First-principles data

r2SCAN+rVV10 predicts that P4mm PbTiO3(210) on I-42d MgSiAs2(001) has an interfacial work of separation of 1.34 J/m2, a d_min (film–substrate) of 1.88 Å and an interface dipole of -0.854 eV.
r2SCAN+rVV10 gives F-43m ZnS(110) on R3m KNO3(11-20) an interfacial work of separation of 0.34 J/m2, a d_min (film–substrate) of 2.15 Å and an interface dipole of 1.29 eV.
r2SCAN+rVV10 gives Fm-3m ZrO2(110) on I41/a SrMoO4(101) an interfacial work of separation of 1.18 J/m2, a d_min (film–substrate) of 2.24 Å and an interface dipole of 0.874 eV.
r2SCAN+rVV10 gives the interface between Bi(0001) and ε-TaN-structured TaN(11−20) an interfacial work of separation of 0.50 J/m2, a work of adhesion (lesser of the work of separation and twice the metal surface energy) of 0.50 J/m2, a Young contact angle θY of 53 deg and an interfacial separation of 2.73 Å.
r2SCAN+rVV10 predicts that CuMnAs(100) (P4/nmm)/SiB3(110) (Imma) (remark: this method failed a lab check: work of separation) has an interfacial work of separation of 2.16 J/m2.
r2SCAN+rVV10 predicts that P-4m2 CdZnTe2(112) [zincblende (110)] on P-3m1 MgI2(0001) has an interfacial work of separation of 0.16 J/m2, a d_min (film–substrate) of 3.95 Å and an interface dipole of 0.14 eV.
r2SCAN+rVV10 predicts that the interface between Ni(001) and Ta-terminated tungsten carbide-structured TaN(10−12) has an interfacial work of separation of 4.70 J/m2, a work of adhesion (lesser of the work of separation and twice the metal surface energy) of 4.70 J/m2, a Young contact angle θY of 52.1 deg and an interfacial separation of 1.08 Å.
r2SCAN+rVV10 predicts that Bi(01-12) (R-3m)/YN(100) (Fm-3m) (remark: this method failed a lab check: work of separation) has an interfacial work of separation of 0.64 J/m2.
r2SCAN+rVV10 predicts that Pm-3m Pd3Sn(111) on Pm-3m ScPt3(111) has an interfacial work of separation of 3.68 J/m2, a d_min (film–substrate) of 2.82 Å and a contact potential of -0.18 eV.
r2SCAN+rVV10 gives Im-3m Na(110) on Pnma Co2Si(101), fit 3 an interfacial work of separation of 1.62 J/m2, a d_min (film–substrate) of 2.78 Å and a contact potential of -1.94 eV.
r2SCAN+rVV10 predicts that Bi2Al4O9(001) (Pbam)/AgCl(100) (Fm-3m) has an interfacial work of separation of 0.546 J/m2, a d_min (film–substrate) of 2.36 Å and an interface dipole of -0.873 eV.
r2SCAN+rVV10 gives Bi2SiO5(110) (Cmc21)/La2TiO5(001) (Pnma) an interfacial work of separation of 1.64 J/m2, a d_min (film–substrate) of 1.96 Å and an interface dipole of 0.45 eV.
r2SCAN+rVV10 gives La2Si2O7(011) (P21/c)/SrCN2(01-12) (R-3m) an interfacial work of separation of 0.94 J/m2, a d_min (film–substrate) of 2.49 Å and an interface dipole of 0.24 eV.
r2SCAN+rVV10 gives NiS(02-21) (R3m)/LiZnP(110) (F-43m) (remark: this method failed a lab check: work of separation) an interfacial work of separation of 1.10 J/m2.
r2SCAN+rVV10 predicts that C(100) (Fd-3m)/Ag2BaSnS4(001) (I222) has an interfacial work of separation of 1.37 J/m2, a d_min (film–substrate) of 1.81 Å and an interface dipole of 0.63 eV.
r2SCAN+rVV10 gives Pd4S(110) (P-421c)/Si3N4(10-10) (P63/m) (remark: this method failed a lab check: work of separation) an interfacial work of separation of 2.68 J/m2.
r2SCAN+rVV10 predicts that Ge2Sb2Te5(0001) (P-3m1)/RbLuSe2(0001) (R-3m) has an interfacial work of separation of 0.30 J/m2, a d_min (film–substrate) of 3.80 Å and an interface dipole of 2.54 eV.
r2SCAN+rVV10 predicts that P-3m1 CaZn2As2(0001) on P-3m1 SrZn2As2(0001) has an interfacial work of separation of 1.33 J/m2, a d_min (film–substrate) of 2.57 Å and an interface dipole of 0.0245 eV.
r2SCAN+rVV10 gives Cs2HgO2(001) (I4/mmm)/RbAlF4(001) (P4/mbm) an interfacial work of separation of 0.37 J/m2, a d_min (film–substrate) of 2.56 Å and an interface dipole of 1.06 eV.
r2SCAN+rVV10 gives BAs(110) (F-43m)/KTbS2(10-14) (R-3m) an interfacial work of separation of 0.395 J/m2, a d_min (film–substrate) of 1.94 Å and an interface dipole of 1.01 eV.
r2SCAN+rVV10 gives TiO2(110) (P42/mnm)/AgInS2(101) (I-42d) an interfacial work of separation of 0.724 J/m2, a d_min (film–substrate) of 2.20 Å and an interface dipole of -0.611 eV.
r2SCAN+rVV10 predicts that LaP(100) (Fm-3m)/Ge(100) (Fd-3m) has an interfacial work of separation of 1.27 J/m2, a d_min (film–substrate) of 2.36 Å and an interface dipole of -0.955 eV.
r2SCAN+rVV10 predicts that SrN6(113) (Fddd)/InAs(110) (F-43m) has an interfacial work of separation of 0.38 J/m2, a d_min (film–substrate) of 2.45 Å and an interface dipole of -0.88 eV.
r2SCAN+rVV10 predicts that Ni(111) (Fm-3m)/Se(10-10) (P3121) (remark: this method failed a lab check: work of separation) has an interfacial work of separation of 2.47 J/m2.
r2SCAN+rVV10 gives AlP(110) (F-43m)/SrMg2As2(0001) (P-3m1) an interfacial work of separation of 0.90 J/m2, a d_min (film–substrate) of 2.45 Å and an interface dipole of 1.57 eV.
r2SCAN+rVV10 predicts that Ge(110) (Fd-3m)/CuAlSe2(110) (I-42d) has an interfacial work of separation of 1.52 J/m2, a closest approach of atoms across the junction of 2.30 Å and an interface dipole of 0.08 eV.
r2SCAN+rVV10 gives Fm-3m Li3Sb(100) on F-43m BeSe(100), fit 2 an interfacial work of separation of 1.14 J/m2, a d_min (film–substrate) of 2.42 Å and an interface dipole of -2.10 eV.
r2SCAN+rVV10 predicts that the interface between Re(0001) and Li-terminated LiAlO2(101) (remark: this method failed a lab check: a work of adhesion's change between two substrates) has an interfacial work of separation of 0.84 J/m2, a work of adhesion (lesser of the work of separation and twice the metal surface energy) of 0.84 J/m2 and a Young contact angle θY of 138 deg.
r2SCAN+rVV10 gives Ba3P2O8(0001) (R-3m)/MoSe2(0001) (P63/mmc) an interfacial work of separation of 0.32 J/m2, a d_min (film–substrate) of 3.60 Å and an interface dipole of -0.47 eV.
r2SCAN+rVV10 gives Ca3Ti2O7(100) (Cmc21)/Ga2AsP(001) (P-4m2) [zincblende (100)] an interfacial work of separation of 1.24 J/m2, a d_min (film–substrate) of 1.90 Å and an interface dipole of -2.66 eV.
r2SCAN+rVV10 gives Bi2MgO6(101) (P42/mnm)/Rb2Se(111) (Fm-3m) an interfacial work of separation of 1.13 J/m2 and a d_min (film–substrate) of 1.82 Å.
r2SCAN+rVV10 predicts that InGaN2(100) (Pmc21) [wurtzite (11-20)]/ZnSe(100) (F-43m) has an interfacial work of separation of 1.54 J/m2, a d_min (film–substrate) of 1.92 Å and an interface dipole of -0.0713 eV.